Calculated properties

MoRu7 (P-6m2)
functional: r2SCAN meta-GGA
rms displacement at 298 K (Mo, c): 0.054 Å
rms displacement at 298 K (Mo, perpendicular to c): 0.049 Å
rms displacement at 298 K (Ru, c): 0.051 Å
rms displacement at 298 K (Ru, perpendicular to c): 0.049 Å

NaLaSe2 (R-3m)
functional: r2SCAN+rVV10
rms displacement at 298 K (Na, c): 0.135 Å
rms displacement at 298 K (Na, perpendicular to c): 0.153 Å
rms displacement at 298 K (La, c): 0.116 Å
rms displacement at 298 K (La, perpendicular to c): 0.087 Å
rms displacement at 298 K (Se, c): 0.107 Å
rms displacement at 298 K (Se, perpendicular to c): 0.100 Å

Mg2TaN3 (Cmc21)
functional: r2SCAN meta-GGA
rms displacement at 298 K (Mg, a): 0.074 Å
rms displacement at 298 K (Mg, b): 0.073 Å
rms displacement at 298 K (Mg, c): 0.086 Å
rms displacement at 298 K (Ta, a): 0.058 Å
rms displacement at 298 K (Ta, b): 0.056 Å
rms displacement at 298 K (Ta, c): 0.067 Å

Ag2ZnIn2S5 (Cm)
functional: r2SCAN meta-GGA
rms displacement at 298 K (In, a): 0.118 Å
rms displacement at 298 K (In, b): 0.116 Å
rms displacement at 298 K (In, c): 0.125 Å
rms displacement at 298 K (S, a): 0.119 Å
rms displacement at 298 K (S, b): 0.129 Å
rms displacement at 298 K (S, c): 0.119 Å

molybdomenite (lead selenite)
functional: r2SCAN+rVV10
rms displacement at 298 K (O, a): 0.121 Å
rms displacement at 298 K (O, b): 0.145 Å
rms displacement at 298 K (O, c): 0.143 Å

β-lithium orthovanadate
functional: r2SCAN meta-GGA
rms displacement at 298 K (O, a): 0.091 Å
rms displacement at 298 K (O, b): 0.092 Å
rms displacement at 298 K (O, c): 0.101 Å

eveite (Mn2(AsO4)(OH))
functional: r2SCAN+U
rms displacement at 298 K (Mn, a): 0.104 Å
rms displacement at 298 K (Mn, b): 0.091 Å
rms displacement at 298 K (Mn, c): 0.089 Å
rms displacement at 298 K (H, a): 0.136 Å
rms displacement at 298 K (H, b): 0.167 Å
rms displacement at 298 K (H, c): 0.211 Å

Mg2Sn3O8 (P63mc)
functional: r2SCAN meta-GGA
rms displacement at 298 K (Mg, c): 0.084 Å
rms displacement at 298 K (Mg, perpendicular to c): 0.075 Å
rms displacement at 298 K (Sn, c): 0.079 Å
rms displacement at 298 K (Sn, perpendicular to c): 0.054 Å
rms displacement at 298 K (O, c): 0.085 Å
rms displacement at 298 K (O, perpendicular to c): 0.072 Å